Computed values

## rhombohedral NaCu4P3 [#166]
PBEsol results
cell volume V (hexagonal axes): 375.4 Å³
number of atoms in the cell: 24

## rhombohedral Sr2CaPd6Pt3 [#166]
r2SCAN results
unit cell volume (hexagonal axes): 684.4 Å³
number of formula units Z: 3

## CaMgO2 [P4/nmm]
r2SCAN results
unit cell volume (8 atoms): 101.2 Å³
volume per atom: 12.65 Å³

## triclinic GeSb2Se7 [#2]
r2SCAN+rVV10 results
unit cell volume (Z = 8): 2348 Å³